We ran r2SCAN meta-GGA on the Sc-Hf-Co compound Sc₂HfCo [Pnma] and found that its colour CIELAB (L*) is 78, its colour CIELAB (a*) is 1, its colour CIELAB (b*) is 1 and its colour CIELAB (C*) is 2.
We ran r2SCAN meta-GGA on calcium copper nitride (Ca₈CuN₂) [C2/m] and found that its colour CIELAB (L*) is 66, its colour CIELAB (a*) is 3, its colour CIELAB (b*) is 11 and its colour CIELAB (C*) is 11.
When the Mg-Ag-In compound Mg₇Ag₅In [Imm2] is calculated with r2SCAN meta-GGA, the colour CIELAB (L*) is 94, the colour CIELAB (a*) is -1, the colour CIELAB (b*) is 2 and the colour CIELAB (C*) is 2.
We ran r2SCAN meta-GGA on the Zr-Pd-Zn compound Zr₄PdZn₃ [P4/mmm] and found that its colour CIELAB (L*) is 80, its colour CIELAB (a*) is -2, its colour CIELAB (b*) is 6 and its colour CIELAB (C*) is 6.
We ran r2SCAN meta-GGA on the Zr-Ta-Ni compound ZrTa₃Ni₂ [Fmm2] and found that its colour CIELAB (L*) is 82, its colour CIELAB (a*) is 0.00, its colour CIELAB (b*) is 7 and its colour CIELAB (C*) is 7.
We ran r2SCAN meta-GGA on titanium copper gold nitride (Ti₄CuAuN₂) [P6̄m2] and found that its colour CIELAB (L*) is 77, its colour CIELAB (a*) is -1, its colour CIELAB (b*) is 1 and its colour CIELAB (C*) is 2.
We ran r2SCAN meta-GGA on SrLa2Pt [R-3m] and found that its colour CIELAB (L*) is 80, its colour CIELAB (a*) is -2, its colour CIELAB (b*) is 10 and its colour CIELAB (C*) is 10.
We ran r2SCAN meta-GGA on BaAu4Al4 [P42/nmc] and found that its colour CIELAB (L*) is 81, its colour CIELAB (a*) is 3, its colour CIELAB (b*) is 1 and its colour CIELAB (C*) is 3.
When the La-Zn-In compound La₂Zn₃In₂ [C2/m] is calculated with r2SCAN meta-GGA, the colour CIELAB (L*) is 81, the colour CIELAB (a*) is -1, the colour CIELAB (b*) is 4 and the colour CIELAB (C*) is 5.
When the Y-Pd-Pt compound Y₂Pd₃Pt₃ [Pmmm] is calculated with r2SCAN meta-GGA, the colour CIELAB (L*) is 79, the colour CIELAB (a*) is -3, the colour CIELAB (b*) is -4 and the colour CIELAB (C*) is 5.
When the Er-Co-Ga compound ErCoGa [Pnma] is calculated with r2SCAN meta-GGA, the colour CIELAB (L*) is 76, the colour CIELAB (a*) is -1, the colour CIELAB (b*) is 2 and the colour CIELAB (C*) is 2.
We ran r2SCAN meta-GGA on Ti6Sn2Si [P-62m] and found that its colour CIELAB (L*) is 73, its colour CIELAB (a*) is 3, its colour CIELAB (b*) is -6 and its colour CIELAB (C*) is 6.
We ran r2SCAN+U on manganese fluoride (MnF₃) [Pm3̄m] and found that its colour CIELAB (L*) is 89, its colour CIELAB (a*) is -21, its colour CIELAB (b*) is 30 and its colour CIELAB (C*) is 36.
When La5RhSe4 [I4/mmm] is calculated with r2SCAN+rVV10, the colour CIELAB (L*) is 56, the colour CIELAB (a*) is 1, the colour CIELAB (b*) is -4 and the colour CIELAB (C*) is 4.
When Zr2Ni3CuAl2 [P3m1] is calculated with r2SCAN meta-GGA, the colour CIELAB (L*) is 75, the colour CIELAB (a*) is -2, the colour CIELAB (b*) is -3 and the colour CIELAB (C*) is 3.
We ran r2SCAN meta-GGA on strontium indium germanide (Sr₃In₄Ge₄) [Immm] and found that its colour CIELAB (L*) is 81, its colour CIELAB (a*) is 0.00, its colour CIELAB (b*) is 1 and its colour CIELAB (C*) is 1.